Q: What does DFT-r2SCAN give for monoclinic AgAuPt [#12]?
A: The nearest-neighbour spacing d(Ag–Ag) is 2.79 Å and the shortest Pt–Au distance is 2.79 Å.

Q: What does r2SCAN+rVV10 give for monoclinic MnSe6Ti2Tl2 [#12]?
A: The shortest Ti–Se distance is 2.57 Å, the shortest Mn–Se distance is 2.65 Å and the shortest Tl–Se distance is 3.19 Å.

Q: What does r2SCAN+U+rVV10 give for monoclinic Br3MoSe [#13]?
A: The nearest-neighbour spacing d(Se–Se) is 2.29 Å and the shortest Mo–Br distance is 2.56 Å.

Task: estimate the r2SCAN+rVV10 result for orthorhombic Fe3Fr2S4 [#72].
Answer: shortest Fe–S distance 2.32 Å and shortest Fr–S distance 3.59 Å

Q: What does DFT-r2SCAN give for rhombohedral AtCa2KO6 [#146]?
A: The shortest At–O distance is 2.00 Å, the shortest Ca–O distance is 2.27 Å and the shortest K–O distance is 2.54 Å.

Task: estimate the DFT-r2SCAN result for cubic AsRhTe [#198].
Answer: shortest Rh–As distance 2.52 Å and shortest As–Te distance 2.62 Å

Q: What does r2SCAN+rVV10 give for monoclinic BaEuI4 [#15]?
A: The shortest Eu–I distance is 3.16 Å and the shortest Ba–I distance is 3.45 Å.

Q: What does r2SCAN+U give for trigonal FrO8S2V [#147]?
A: The shortest S–O distance is 1.45 Å, the shortest V–O distance is 2.01 Å and the shortest Fr–O distance is 3.17 Å.